Computed values

O3-NaRhO2 (space group R-3m); r²SCAN; mean LO phonon frequency ωLO: 63 meV
orthorhombic ZnCa2AsP (space group Cmc21); r²SCAN; mean LO phonon frequency ωLO: 33 meV
Ba2HfS4 (space group I4/mmm); r²SCAN+rVV10 and r²SCAN; mean LO phonon frequency ωLO: 33 meV
monoclinic InSe2 (space group C2/m); r²SCAN+rVV10 and r²SCAN; mean LO phonon frequency ωLO: 22 meV
monoclinic ordered FeSe1.5S0.5 (space group Pm); r²SCAN; mean LO phonon frequency ωLO: 42 meV
rhombohedral BiBa2SbO6 (space group R-3); r²SCAN; mean LO phonon frequency ωLO: 56 meV
cubic cesium silver bismuth chloride; r²SCAN+rVV10 and r²SCAN; mean LO phonon frequency ωLO: 21 meV
tetragonal AlNi2Hf2Sb (space group I-42d); r²SCAN; mean LO phonon frequency ωLO: 32 meV
orthorhombic CuNa2As (space group Cmcm); r²SCAN; mean LO phonon frequency ωLO: 22 meV
orthorhombic Sc2BaS4 (space group Pnma); r²SCAN; mean LO phonon frequency ωLO: 42 meV